First-principles data

1. Ca1 Pb1 Te2 in P4/mmm, tetragonal: PBEsol Hill shear modulus 24.20 GPa, VRH-averaged elastic modulus E 61.17 GPa, single-crystal elastic constant C11 75.77 GPa, single-crystal elastic constant C12 43.24 GPa, single-crystal elastic constant C13 10.06 GPa
2. Sc2MgPd4Al in P4/mmm, (101) surface, ending in half a plane of MgAl over 2 Pd: r²SCAN azimuthally averaged tensile surface stress 0.5 N/m
3. Ir1 Os4 Re2 in P6$_{3}$/mmc, hexagonal: r²SCAN shear elastic modulus 254 GPa, modulus of elasticity 632 GPa
4. C$_{11}$H$_{9}$ClO$_{4}$ in P2$_{1}$, monoclinic: r2SCAN+rVV10 shifted to the HSE06 gap computed absorption onset relative to the band gap 0.00 eV, E$_{onset}$ (direct absorption, α = 10/μm) 2.94 eV, direct optical absorption coefficient α at λ = 589 nm 0.00 per μm, ideal solar cell efficiency for a 0.5 μm thick absorber with direct absorption only 5.3 %
5. C1 Cl12 Sc7 in R3, rhombohedral: r²SCAN scandium 3d density of states at the Fermi energy per eV per scandium atom 0.74, carbon 2p density of states at the Fermi energy per eV per carbon atom 0.005, chlorine 3p density of states at the Fermi energy per eV per chlorine atom 0.019
6. Cd3 Se4 Zn1 in P-4m2, tetragonal: r²SCAN formation energy per atom -0.8 eV per atom
7. Ba5 Bi2 O1 Se1 in P4/mmm, tetragonal: r2SCAN with spin–orbit coupling (remark: The undoped crystal's own electrons and holes change the coefficient by 10 μV/K or more up to 10¹⁸ per cm³ at 600 K and up to 10¹⁹ at 900 K, and the second set's often at heavier doping and lower temperature too. Those values hang on the gap, and on giving electrons and holes the same relaxation time. r2SCAN usually makes a gap too narrow. HSE06 gives these bands a gap of 0.44 eV) intrinsic Seebeck coefficient along the a axis at 300 K 139 uV/K, intrinsic Seebeck coefficient along the a axis at 600 K 95 uV/K, intrinsic Seebeck coefficient along the a axis at 900 K 71 uV/K, intrinsic c-axis thermopower at 300 K -286 uV/K, intrinsic c-axis thermopower at 600 K -255 uV/K, intrinsic c-axis thermopower at 900 K -192 uV/K
8. GeTe2 in I-42d, at 600 K: r2SCAN+rVV10 phonon thermal conductivity along the a axis 0.52 W/mK, lattice thermal conductivity along [010] 0.52 W/mK, lattice thermal conductivity along the c axis 0.86 W/mK
9. Au1 Pd6 Zn2 in Fmmm, orthorhombic: r2SCAN+SOC electronic DOS in a window of about ±0.2 eV centered on the Fermi energy 0.477 states/eV per atom
10. C$_{7}$H$_{8}$N$_{4}$Se in P2$_{1}$, monoclinic: LDA computed smallest valence-to-conduction band gap at the same k-point 2.166 eV
11. non-crystalline Ge$_{13}$Se$_{51}$Te$_{36}$: r2SCAN with HSE06's shift (remark: a learned potential made the glass) refractive index at a wavelength of 1550 nm 3.185
12. Pt5 Sb1 Y1 in P4/mmm, tetragonal: r²SCAN small-sphere absorption in water over the 400–700 nm range 11 μm²/μm³, small-sphere absorption in water over the 700–1350 nm range 2.3 μm²/μm³
13. P6$_{3}$/mmc Ru(0001) on a R3m InSe(0001) substrate: r2SCAN+rVV10 with HSE06 band edges (remark: this method failed a lab check: a barrier's change between two metals on one substrate) n-type SBH 0.0144 eV, p-type SBH 1.11 eV
14. aluminum selenide in P2$_{1}$/c, monoclinic: r2SCAN+rVV10 Al–Se nearest-neighbor distance 2.32 Å
15. As1 Cu1 Se1 in Pbcn, orthorhombic, neutral selenium vacancy, 8d (0.17, 0.48, 0.68), Se-rich chemical potentials: r²SCAN formation energy before geometry optimization 2.61 eV, change in total magnetic moment 0.0 μB
16. Ag1 Cs2 Nb1 Te4 in P-1, triclinic: r2SCAN+rVV10 density ρ 5.15 g/cm3, formation energy with respect to competing phases 31 meV/atom, cohesive energy E$_{c}$ 3.48 eV per atom
17. Ir1 La1 Zn11 in C2/m, monoclinic: r²SCAN shear elastic modulus 48.2 GPa, modulus of elasticity 124 GPa, Poisson's ratio ν 0.29, density ρ 8.51 g/cm3, B 99.2 GPa, universal anisotropy index A^U 0.51
18. SrRuRh2Ga4 in R-3m: r²SCAN plasma frequency 3.57 eV, rms electron group velocity at E$_{F}$ 5.94 ×10⁵ m/s, resistivity–mean free path product (ρλ) 25.6 ×10⁻¹⁶ Ω m², minimum plasma frequency 1.05 eV, max. plasma freq. 4.31 eV, electrical resistivity times electron mean free path (ρ·λ) for transport along the best axis 18.0 ×10⁻¹⁶ Ω m²
19. In3 Sb1 Te6 in P2$_{1}$/m, monoclinic: r2SCAN shifted to the HSE06 gap with spin–orbit coupling computed absorption onset relative to the band gap 0.14 eV, E$_{onset}$ (direct absorption, α = 10/μm) 1.09 eV, direct optical absorption coefficient α at λ = 589 nm 46 per μm, ideal solar cell efficiency for a 0.5 μm thick absorber with direct absorption only 7.5 %
20. Sc3 Se2 Si1 in C2/c, monoclinic: r²SCAN average phonon frequency of the Sc atoms 190 cm-1, average phonon frequency of the Si atoms 300 cm-1, average phonon frequency of the Se atoms 152 cm-1
21. Cd1 Co3 Ni8 O32 P8 in P1, triclinic: r2SCAN+U (remark: the magnetic order is undecided) net magnetization 0.1 μB/atom
22. Ge7 Si9 in Pm, monoclinic, (210) facet, top layer Ge7 Si9, then Ge7 Si9, from the bulk band edges: r²SCAN surface ionization potential (IP) 4.9 eV
23. Ba1 Cs1 F12 Fe3 in C2/c, monoclinic: r2SCAN+U computed E$_{g}$^dir 3.42 eV
24. non-crystalline Te$_{0.7}$Si$_{0.3}$: r2SCAN+rVV10 (remark: a learned potential made the glass) high-frequency relative permittivity (ε$_{∞}$) 8.62, static dielectric constant ε$_{0}$ 11.5